Mn2Pt2O7 in Fd-3m | r2SCAN+U | stiffness coefficient c11 343 GPa | stiffness coefficient c12 105 GPa | stiffness coefficient c44 76.5 GPa
LaGa(PO4)2 in P-3 | r²SCAN | stiffness coefficient c15 2.0 GPa
tetragonal CaPdPtGa2 in P4/nmm, no. 129 | r²SCAN | stiffness coefficient c11 109 GPa | stiffness coefficient c12 86.7 GPa | stiffness coefficient c13 108 GPa | stiffness coefficient c33 139 GPa | stiffness coefficient c44 34.1 GPa | stiffness coefficient c66 18.3 GPa
Zn3Al2Te6 in R3 | r2SCAN+rVV10 and r2SCAN | stiffness coefficient c11 66.8 GPa | stiffness coefficient c12 26.4 GPa | stiffness coefficient c13 18.6 GPa | stiffness coefficient c33 91.2 GPa | stiffness coefficient c44 18.6 GPa | stiffness coefficient c14 0.1 GPa
orthorhombic tin monoselenide in Cmcm, no. 63 | r2SCAN+rVV10 (remark: elastically unstable) | stiffness coefficient c11 51.4 GPa | stiffness coefficient c12 7.8 GPa | stiffness coefficient c13 6.6 GPa | stiffness coefficient c22 20.9 GPa | stiffness coefficient c23 5.4 GPa | stiffness coefficient c33 75.2 GPa
Y2PdAgGa4 in Amm2 | r²SCAN | stiffness coefficient c44 42.2 GPa | stiffness coefficient c55 63.7 GPa | stiffness coefficient c66 76.4 GPa
hexagonal Hf4C2SbTe in P-6m2, no. 187 | r²SCAN | stiffness coefficient c11 236 GPa | stiffness coefficient c12 112 GPa | stiffness coefficient c13 102 GPa | stiffness coefficient c33 283 GPa | stiffness coefficient c44 119 GPa
CoInAs in Pmn21 | r²SCAN | stiffness coefficient c44 86.3 GPa | stiffness coefficient c55 56.1 GPa | stiffness coefficient c66 43.6 GPa
Zn3Ta2O8 in C2/c | r²SCAN | stiffness coefficient c44 61.8 GPa | stiffness coefficient c55 55.3 GPa | stiffness coefficient c66 54.8 GPa | stiffness coefficient c15 -9.1 GPa | stiffness coefficient c25 8.2 GPa | stiffness coefficient c35 -20.1 GPa
tetragonal TiTaFe2 in P4/mmm, no. 123 | r²SCAN | stiffness coefficient c11 277 GPa | stiffness coefficient c12 113 GPa | stiffness coefficient c13 99.6 GPa | stiffness coefficient c33 307 GPa | stiffness coefficient c44 84.0 GPa | stiffness coefficient c66 105 GPa
SrGe(PO4)2 in C2/m | r²SCAN | stiffness coefficient c44 59.9 GPa | stiffness coefficient c55 50.2 GPa | stiffness coefficient c66 68.4 GPa | stiffness coefficient c15 -22.5 GPa | stiffness coefficient c25 -17.6 GPa | stiffness coefficient c35 -14.8 GPa
tetragonal Hf2TaAu in P4/mmm, no. 123 | r²SCAN (remark: elastically unstable) | stiffness coefficient c11 149 GPa | stiffness coefficient c12 181 GPa | stiffness coefficient c13 143 GPa | stiffness coefficient c33 125 GPa | stiffness coefficient c44 82.7 GPa | stiffness coefficient c66 51.5 GPa
orthorhombic Lu2Cu2O5 in Pna21, no. 33 | r²SCAN | stiffness coefficient c44 54.6 GPa | stiffness coefficient c55 78.1 GPa | stiffness coefficient c66 36.4 GPa
triclinic FeCo4Ni7 in P-1, no. 2 | r²SCAN | stiffness coefficient c44 102 GPa | stiffness coefficient c55 77.8 GPa | stiffness coefficient c66 127 GPa | stiffness coefficient c14 -3.4 GPa | stiffness coefficient c15 -41.6 GPa | stiffness coefficient c16 -0.8 GPa
tetragonal Ti4CrGa3 in I4/mmm, no. 139 | r²SCAN | stiffness coefficient c11 240 GPa | stiffness coefficient c12 53.2 GPa | stiffness coefficient c13 133 GPa | stiffness coefficient c33 160 GPa | stiffness coefficient c44 91.0 GPa | stiffness coefficient c66 11.9 GPa
monoclinic Zn2FeTa2O8 in C2/c, no. 15 | r2SCAN+U | stiffness coefficient c46 1.8 GPa
hexagonal TiMoGaC in P63mc, no. 186 | r²SCAN | stiffness coefficient c11 337 GPa | stiffness coefficient c12 85.1 GPa | stiffness coefficient c13 123 GPa | stiffness coefficient c33 308 GPa | stiffness coefficient c44 137 GPa
hexagonal Gd3CuSiS7 in P63, no. 173 | r²SCAN | stiffness coefficient c11 131 GPa | stiffness coefficient c12 41.9 GPa | stiffness coefficient c13 52.6 GPa | stiffness coefficient c33 101 GPa | stiffness coefficient c44 39.7 GPa
triclinic C15H8ClFO2 in P-1, no. 2 | r2SCAN+rVV10 | stiffness coefficient c44 7.7 GPa | stiffness coefficient c55 4.5 GPa | stiffness coefficient c66 2.8 GPa | stiffness coefficient c14 -0.1 GPa | stiffness coefficient c15 -0.5 GPa | stiffness coefficient c16 1.6 GPa
NaBiMnCl6 in P-31c | r2SCAN+U+rVV10 | stiffness coefficient c11 47.3 GPa | stiffness coefficient c12 24.5 GPa | stiffness coefficient c13 17.0 GPa | stiffness coefficient c33 29.6 GPa | stiffness coefficient c44 11.4 GPa | stiffness coefficient c15 1.1 GPa
monoclinic C6H13CdNO9 in P21, no. 4 | r2SCAN+rVV10 | stiffness coefficient c46 -2.9 GPa
orthorhombic CaLaCr2O6 in Pmn21, no. 31 | r2SCAN+U | stiffness coefficient c11 281 GPa | stiffness coefficient c12 129 GPa | stiffness coefficient c13 142 GPa | stiffness coefficient c22 310 GPa | stiffness coefficient c23 133 GPa | stiffness coefficient c33 329 GPa
trigonal neodymium dioxymonocyanamide in P-3m1, no. 164 | r²SCAN | stiffness coefficient c11 175 GPa | stiffness coefficient c12 84.7 GPa | stiffness coefficient c13 82.2 GPa | stiffness coefficient c33 203 GPa | stiffness coefficient c44 7.1 GPa | stiffness coefficient c14 -2.5 GPa
triclinic thallium carbodiimide in P-1, no. 2 | r2SCAN+rVV10 | stiffness coefficient c44 6.3 GPa | stiffness coefficient c55 12.0 GPa | stiffness coefficient c66 17.9 GPa | stiffness coefficient c14 2.5 GPa | stiffness coefficient c15 -3.3 GPa | stiffness coefficient c16 -0.3 GPa
cubic Pd2Pt6B in Fm-3m, no. 225 | r²SCAN | stiffness coefficient c11 276 GPa | stiffness coefficient c12 215 GPa | stiffness coefficient c44 31.7 GPa
monoclinic Ca2TiWO6 in P21/c, no. 14 | r2SCAN+U | stiffness coefficient c11 272 GPa | stiffness coefficient c12 172 GPa | stiffness coefficient c13 104 GPa | stiffness coefficient c22 298 GPa | stiffness coefficient c23 102 GPa | stiffness coefficient c33 355 GPa
monoclinic Ca2ScZrO6 in P21/c, no. 14 | r²SCAN | stiffness coefficient c46 0.9 GPa
orthorhombic Ti2GaSi3 in Amm2, no. 38 | r²SCAN | stiffness coefficient c44 113 GPa | stiffness coefficient c55 115 GPa | stiffness coefficient c66 145 GPa
cubic Ti2Rh6B in Fm-3m, no. 225 | r²SCAN | stiffness coefficient c11 396 GPa | stiffness coefficient c12 179 GPa | stiffness coefficient c44 130 GPa
trigonal TiNb3In2C2 in P3m1, no. 156 | r²SCAN | stiffness coefficient c11 297 GPa | stiffness coefficient c12 96.6 GPa | stiffness coefficient c13 98.5 GPa | stiffness coefficient c33 284 GPa | stiffness coefficient c44 107 GPa | stiffness coefficient c14 3.0 GPa
monoclinic B8O in Cm, no. 8 | r²SCAN | stiffness coefficient c46 -19.6 GPa
C16H8Cl2N2O2S2 in P-1 | r2SCAN+rVV10 | stiffness coefficient c11 20.6 GPa | stiffness coefficient c12 12.3 GPa | stiffness coefficient c13 15.8 GPa | stiffness coefficient c22 62.8 GPa | stiffness coefficient c23 11.4 GPa | stiffness coefficient c33 22.5 GPa